Computed values

Task: estimate the G0W0+BSE result for F6 Ga1 Tl1 [R3̄, #148] (-1.5% biaxial strain parallel to (0001)).
Answer: binding energy of the lowest direct exciton 1.046 eV, energy of the lowest bright exciton 6.060 eV and refractive index at 589 nm with excitons 1.566

Task: estimate the HSE06+BSE result for GaSCl [P21/m].
Answer: binding energy of the lowest direct exciton 1.002 eV, energy of the lowest bright exciton 3.556 eV and refractive index at 589 nm with excitons 2.097

Q: What does HSE06+BSE give for F6 N1 O2 P1 [Cmmm, #65] (under 1 GPa)?
A: The binding energy of the lowest direct exciton is 2.924 eV and the energy of the lowest bright exciton is 3.921 eV.

Task: estimate the G0W0+BSE result for AlVO₄ (aluminum vanadate) [F4̄3m, #216].
Answer: binding energy of the lowest direct exciton 2.853 eV, energy of the lowest bright exciton 4.732 eV and refractive index at 589 nm with excitons 1.605